HSE06+D3 run on C6H8FNS2 [P41] finished: cell volume (72 atoms) = 724.1 Å³
r2SCAN+U run on strontium manganite [Pm-3m, No. 221] finished: unit cell volume (Z = 1) = 54.80 Å³
optB86b-vdW run on BiGeTe3 [P-31m, No. 162] finished: unit cell volume = 337.2 Å³, number of atoms in the cell = 10
PBEsol run on BaPb4Se5 [Immm, No. 71] finished: unit cell volume (Z = 2) = 594.8 Å³
PBEsol+D3(BJ) run on C32H34N2O2S2 [P-1, No. 2] (remark: doubtful: the cell isn't fully relaxed) finished: cell volume = 615.0 Å³, number of atoms in the cell = 72
PBEsol run on YAuS2 [R-3m, No. 166] finished: unit cell volume (hexagonal axes, Z = 3) = 311.7 Å³, volume per atom = 25.97 Å³
MACE-MPA-0+D3(BJ) (machine-learned potential) run on MgOBr [C2/m, No. 12] finished: cell volume (Z = 4) = 203.8 Å³
PET-MAD-S 1.6 (machine-learned potential) run on calcium hexafluorotitanate [Fm-3m, No. 225] finished: unit-cell volume = 559.2 Å³, number of atoms in the cell = 32
PBEsol run on VW3C4 [Fmm2, No. 42] finished: conventional cell volume = 320.2 Å³, number of atoms in the cell = 32, volume per atom = 10.01 Å³
MACE-MPA-0 (machine-learned potential) run on Nb3N2 [R-3c, No. 167] finished: volume of the conventional unit cell (hexagonal axes) = 379.2 Å³, number of formula units Z = 6
r2SCAN+U run on Rb2Np3HfO12 [R-3m, No. 166] finished: unit cell volume (hexagonal axes) = 974.7 Å³, number of atoms in the cell = 54, volume per atom = 18.05 Å³
r2SCAN+rVV10 run on UPo3 [P2_1/m, No. 11] finished: unit cell volume (Z = 2) = 291.0 Å³
PET-OMat-S (machine-learned potential) run on Mo6SnS8 Chevrel phase finished: unit cell volume (hexagonal axes, 45 atoms) = 848.2 Å³
PBE run on BaSrZr2O6 [P4/mmm, No. 123] finished: cell volume V = 148.7 Å³, number of formula units Z = 1, volume per atom = 14.87 Å³
SevenNet-0 (machine-learned potential) run on NbCoCu4 [F-43m, No. 216] finished: unit cell volume = 302.0 Å³, number of formula units Z = 4
PBE run on HfBe5 [P6/mmm] finished: unit cell volume = 60.96 Å³, number of atoms in the cell = 6, volume per atom = 10.16 Å³
MS-PBEl run on K2PtSe2 [C2/m, No. 12] finished: volume of the unit cell (10 atoms) = 284.2 Å³
r2SCAN run on Al3C2N [P3m1, No. 156] finished: conventional cell volume (24 atoms) = 261.4 Å³, volume per atom = 10.89 Å³
MACE-MPA-0 (machine-learned potential) run on AuInSTe [R3m] finished: volume of the unit cell (hexagonal axes, 12 atoms) = 376.6 Å³
r2SCAN+SOC run on Mg2La2Li2Si3Ge [C2, No. 5] finished: unit cell volume = 418.3 Å³, number of formula units Z = 2
PBE0 run on AgBiP2Se6 [R-3, No. 148] finished: conventional cell volume (hexagonal axes) = 1743 Å³, number of atoms in the cell = 60
r2SCAN run on lithium metagermanate [P2_12_12_1, No. 19] finished: unit cell volume (Z = 4) = 264.9 Å³
r2SCAN run on Li3NdY2Se6 [C2/m, No. 12] finished: conventional cell volume (Z = 2) = 571.4 Å³
PBEsol run on Pb5Se7 [C2/m, No. 12] finished: volume of the conventional unit cell (Z = 2) = 669.1 Å³